First-principles data

Crystal & Symmetry & System & Functional & Remark & Result \\
\hline
PbAlO(BO3) & Pnma & at 300 K & r²SCAN & - & lattice thermal conductivity within one 100 nm grain (a) 2.8 W/(m K); lattice thermal conductivity within one 100 nm grain (b) 4.7 W/(m K); lattice thermal conductivity within one 100 nm grain (c) 3.2 W/(m K) \\
monoclinic HfO$_2$ & - & Lu$_\text{Hf}$-Lu$_\text{Hf}$ associate & PBE0 & the host may rearrange around Lu_Hf–Lu_Hf(0) & binding energy (positive if they attract) (Lu_Hf(0) + Lu_Hf(0) → Lu_Hf–Lu_Hf(0)) 1.15 eV \\
non-crystalline Ni$_{0.44}$Au$_{0.31}$B$_{0.18}$P$_{0.07}$ & - & - & r²SCAN & a learned potential made the glass & density 11.9 g/cm³ \\
Cs$_2$TiTe$_3$ & Cmcm & - & r2SCAN+rVV10 shifted to the HSE06 gap & - & refractive index at 589 nm (along a) 2.75; refractive index at 589 nm (along b) 3.05; refractive index at 589 nm (along c) 2.64 \\